Computed values

## 2H-CrSe2, at T = 300 K
r2SCAN+rVV10 results
median MFP of heat-carrying phonons: 94 nm
median phonon group velocity (heat-carrying modes): 2.6 km/s
median relaxation time of heat-carrying phonons: 32 ps

## Ba3Hf2TiO9 (#164), at T = 300 K
DFT (r2SCAN) results
median MFP of heat-carrying phonons: 15 nm
median phonon group velocity (heat-carrying modes): 2.7 km/s
median relaxation time of heat-carrying phonons: 6.9 ps

## Mn2Au3Si (P4/nmm)
DFT (r2SCAN) results
largest site-resolved magnetic moment: 4.24 μB
μ_0M_s: 0.00 T
magnitude of the spin polarisation P at the Fermi energy: 0.00 %
E(lowest non-FM order) − E(FM): -73 meV per magnetic atom

## CuHPO3·2H2O (#14)
r2SCAN+rVV10 results
in-plane electron mass: 15 mₑ
electron density-of-states effective mass: 20 mₑ
300 K effective density of conduction-band states NC: 2.2e+21 per cm³
spacing of the two lowest conduction bands in the spin channel of the CBM: 0.00 eV
hole effective mass: 21 mₑ
in-plane effective mass of holes: 20 mₑ

## Sr2MnZrS5 (#36)
hybrid DFT (HSE06) results
computed direct band gap: 1.79 eV

## AgScSe2 (#113)
DFT (r2SCAN) results
formation energy relative to the convex hull: 35 meV/atom
atomisation energy per atom: 4.23 eV atom⁻¹
calculated density: 5.88 g/cm3
expt.: AgScSe2 (orthorhombic, AgErSe2 type, P212121): density = 5.33 g/cm³ (X-ray density)

## SrRu2Ga3 (#63)
DFT (r2SCAN) results
optical absorption per unit volume of a small spherical particle in water between 400 and 700 nm: 28 μm²/μm³
optical absorption per unit volume of a small spherical particle in water between 700 and 1350 nm: 6.0 μm²/μm³

## Y2Cu3Ga6 (P-62m)
DFT (r2SCAN) results
ε′(633 nm): 0.42
ε″(633 nm): 20

## monoclinic BaBiO3 (#12), (0 0 1) surface
DFT (r2SCAN) results
surface energy γ: 0.5 J/m^2

## CoAl5 (#51)
DFT (r2SCAN) results
R(450 nm): 65 %
R(550 nm): 61 %
R(633 nm): 62 %
R(650 nm): 62 %

## α-quartz SiO2, defect pair of a Mg-for-Si substitution and the H interstitial
hybrid DFT (HSE06) results
remark: Mg_Si–H_i(-3) is lower with its parts further apart; the host may rearrange around Mg_Si–H_i(-3); Mg_Si–H_i(-3) may not be converged
pair binding energy (Mg_Si^2- + H_i^- ⇌ (Mg_Si–H_i)^3-, positive = bound): -1.38 eV

## KTlCdCl6 (#149)
r2SCAN+rVV10 results
occupied Cd 4d band center relative to the valence band maximum: -6.16 eV
per-atom electron population of the occupied Cl(3p) states: 5.5
occupied Cl 3p band center relative to the valence band maximum: -1.02 eV